Simulation summary

Task: estimate the HSE06 hybrid DFT result for In3Al3Ga4P4Sb6 [Cm, #8] (remark: doubtful: it includes the strain energy of another functional's geometry).
Answer: mixing energy relative to Ga2Al3P2Sb3 and Ga2In3P2Sb3 in the R3m structure -0.970 meV/atom